As1 Cu3 Pd4 (space group I4/mmm) was studied in N12, where its DOS near E_F (about ±0.4 eV) equals 0.409 states/eV per atom. Ba(SH)2 (barium hydrosulfide) (space group Pnma) was studied in r²SCAN, where its m_e* equals 0.97 m_0.